Calculated properties

monoclinic CsK₂PuBr₆ (cesium potassium plutonium bromide) in P2₁/c, No. 14 by r2SCAN+U -> energy above the convex hull 37 meV per atom, volumetric mass density 3.82 g/cm³
hexagonal AlB₂ (aluminum diboride) in P6/mmm, No. 191, uniaxial [112̄0] strain of -1.2% by SG4 -> N(E) within ~0.2 eV of EF 0.123 states/eV per atom, strain energy per atom 2.289 meV per atom, σ_uniaxial (tensile > 0) -7.180 GPa
cubic Y-Pd-Ag compound Y₂PdAg in Fm3̄m, No. 225 by PET-OMat-S (machine-learned potential) -> isotropic aggregate VP 3.882 km s⁻¹, polycrystalline transverse sound velocity 1.808 km s⁻¹, elastic Debye temperature θD 213.7 K
rock-salt tin selenide, Zn_Sn defect, substitution level 1/16 by DFT-r2SCAN -> calculated electronic gap between occupied and empty levels 0.000 eV
Zr2Co3Ni4 in Fmmm by DFT-r2SCAN -> worst-axis ρ0λ 17.4 ×10⁻¹⁶ Ω m², spin polarization P of the electric current 12 %
tetragonal Ti-V compound TiV₂ in I4/mmm, No. 139 by DFT-r2SCAN -> elastic shear modulus 52 GPa, elastic modulus (E) 136 GPa
orthorhombic Be₃Sb₂P₄ in P2₁2₁2, No. 18 by r2SCAN+rVV10 -> volumetric mass density 3.75 g/cm³, formation energy with respect to competing phases 104 meV per atom, cohesive energy of the solid 3.68 eV atom⁻¹, electronic DOS g(EF) 0.05 per eV per atom
monoclinic Sr₂LuWO₆ (strontium lutetium tungsten oxide) in C2/m, No. 12 by r2SCAN+U -> B0 155 GPa
CsMnAmSe3 in Cmcm by DFT-HSE06 -> calculated band-gap energy 1.48 eV
tetragonal Ca₂HfRh₅Si₂ (calcium hafnium rhodium silicide) in P4/mbm, No. 127 by DFT-r2SCAN -> interband part of Im ε(ω) at a photon energy of 0.5 eV 57, interband part of Im ε(ω) at a photon energy of 0.75 eV 39, interband part of Im ε(ω) at a photon energy of 1 eV 22, interband part of Im ε(ω) at a photon energy of 1.25 eV 19, interband part of Im ε(ω) at a photon energy of 1.5 eV 17, interband part of Im ε(ω) at a photon energy of 2 eV 13
tetragonal Ti-Zn-Ga compound Ti₂ZnGa in P4/mmm, No. 123 by PET-OMat-S (machine-learned potential) -> single-crystal elastic constant C44 98.43 GPa, Hill-averaged Poisson ratio 0.335, isotropic aggregate VP 5.224 km s⁻¹, polycrystalline transverse sound velocity 2.602 km s⁻¹, elastic Debye temperature θD 347.7 K
monoclinic Ba₂Bi₂O₅ (barium bismuth oxide) in P2₁/c, No. 14, Biᵢ defect, under the most favorable growth conditions for the defect by r2SCAN with HSE06 band edges (remark: further charges may be stable) -> formation energy (charge +1, Fermi level at VBM) 2.33 eV, formation energy (charge -1, Fermi level at VBM) 7.46 eV
tetragonal Pd-In-Bi compound Pd₂InBi in P4/mmm, No. 123 by DFT-r2SCAN -> density of states at the Fermi level 0.39 per eV per atom
trigonal TaPt₂SSe₅ in P3m1, No. 156, at 2 gigapascals by HISS+SOC -> calculated band-gap energy 0.00 eV
Sr4SSe3 in P4/mmm by DFT-PBEsol -> lowest optical phonon frequency at Γ (imaginary shown as negative) 50.02 cm⁻¹, direction-averaged optical dielectric constant 5.258, isotropic average of the lattice thermal conductivity tensor at 300 K 8.834 W/mK, κL perpendicular to c at 300 K 9.700 W/mK, lattice thermal conductivity parallel to c (300 K) 7.102 W/mK, average lattice thermal conductivity of the isotopically pure crystal at 300 K 9.105 W/mK
triclinic C₁₆H₁₈CuO₁₀ in P1̄, No. 2 by DFT-HSE06 -> maximum absolute site-projected moment within Cu spheres 0.76 μB
calcite lutetium borate in R3̄c, No. 167 by DFT-r2SCAN -> volumetric mass density 6.89 g/cm³, formation energy with respect to competing phases 13 meV per atom, cohesive energy of the solid 7.13 eV atom⁻¹; vs expt.: LuBO3 (phase not stated): density 6.9 g/cm³
tetragonal Sr-Ca-Sn compound SrCa₂Sn₉ in P4/mmm, No. 123 by DFT-r2SCAN -> worst-axis ρ0λ 23.3 ×10⁻¹⁶ Ω m²
hexagonal CaPdO₃ (calcium palladium oxide) in P6₃/mmc, No. 194 by HSE06+BSE -> spectral position of the lowest-energy bright exciton 3.081 eV
tetragonal Sr₄OF₆ in P4₂/nmc, No. 137 by DFT-r2SCAN -> bulk modulus divided by modulus of rigidity 2.33, compressional wave velocity 5.17 km s⁻¹, vt 2.70 km s⁻¹, average sound velocity 3.02 km s⁻¹, characteristic Debye temperature Θ 346 K, minimal lattice thermal conductivity (k_min) 0.87 W/mK
RaGd2CoO5 in Immm by r2SCAN+U -> average spin moment ms per Gd site including the moments it induces 7 μB, average spin moment ms per Co site including the moments it induces 3 μB
orthorhombic AlTaO₄ (aluminum tantalate) in Pbcn, No. 60 by r2SCAN + SOC -> valence-band spin-splitting energy 0.00 meV, valence-band spin-splitting coefficient α 0.00 eV Å, magnitude of the conduction-band spin splitting 0.00 meV, spin-splitting coefficient αCB 0.00 eV Å
half-Heusler NdPdBi by r2SCAN+rVV10 and r2SCAN -> highest electromechanical coupling k² in the thickness-shear mode 1.0 %, thin-film piezo coefficient e31f (max.) 0.34 C/m², (e31,f²/ε)_max 0.58 GPa
cubic Hf-Ni compound HfNi₇ in Fm3̄m, No. 225 by DFT-r2SCAN -> reflectance trough wavelength 430 nm, reflectivity at the dip 50 %